Computed values

Task: estimate the r2SCAN meta-GGA result for the (001) facet of rock-salt yttrium antimonide in No. 225 (thickness t = 12.2 Å) (remark: doubtful).
Answer: work function Φ 4.1 eV

Task: estimate the DFT (PBEsol) result for trigonal Ir-Ru-Ag compound IrRu$_4$Ag$_3$ in No. 156 (with the lattice vectors of IrCo$_4$Ag$_3$).
Answer: D(E) averaged from about 0.2 eV below to about 0.2 eV above E$_F$ 0.629 states/eV per atom

Task: estimate the r²SCAN+rVV10 result for tetragonal HfSiO$_4$(100) with a cubic LiGa(110) overlayer (remark: this method failed a lab check: work of separation).
Answer: interfacial work of separation 1.05 J m⁻²

Q: What does r2SCAN meta-GGA give for wurtzite-derived Mg$_2$SbN$_3$?
A: The conduction-band Fröhlich electron–phonon coupling constant is 0.552, the electron polaron binding energy E$_p$ is 46 meV, the conduction-band polaron mass is 0.26 m0, the dimensionless Fröhlich hole–phonon coupling constant is 1.35, the hole polaron stabilization energy is 115 meV and the average longitudinal optical (LO) phonon energy is 83 meV.

Q: What does DFT (PBEsol) give for tetragonal calcium ruthenium silicide (CaRuSi$_2$) in No. 123?
A: The incompressibility is 117 GPa.

Q: What does r2SCAN meta-GGA give for the (10-11) facet of hexagonal calcium nickel silicide (CaNi$_2$Si) in No. 194 (top layer a half-occupied layer of Si, then Ni)?
A: The work function Φ is 4.0 eV.

Task: estimate the r²SCAN+rVV10 with HSE06 band edges result for a bilayer with ZrNI on top of GeH.
Answer: conduction band offset (ZrNI relative to GeH) -1.05 eV

Q: What does r2SCAN meta-GGA give for BaCaSn4 in F-43m?
A: The optical dielectric constant (real part, 633 nm) is -15 and the optical dielectric constant (imaginary part, 633 nm) is 11.

Q: What does r2SCAN meta-GGA give for the (312) surface of ZrAs2 in I4/mcm?
A: The surface energy per unit area is 1.2 J m⁻².

Task: estimate the r²SCAN+rVV10 result for triclinic ScSe$_2$Br$_2$ in No. 2.
Answer: convex hull distance ΔE$_{hull}$ 90 meV per atom, cohesive energy 3.80 eV per atom and theoretical density 4.14 g/cm³

Task: estimate the r2SCAN meta-GGA result for orthorhombic beryllium silicon nitride (BeSiN$_2$) in No. 26.
Answer: r2SCAN-BTE phonon thermal conductivity at 300 K, maximised over all directions 274.28 W/m·K

Q: What does r²SCAN+rVV10 give for monoclinic gold indium telluride (AuIn$_5$Te$_8$) in No. 5?
A: The effective hole mass along a direction tilted 5° from the normal to the b–c plane is 0.26 m0, the hole eff. mass (b direction) is 0.67 m0 and the effective mass of holes at 5° to the c-axis is 1.2 m0.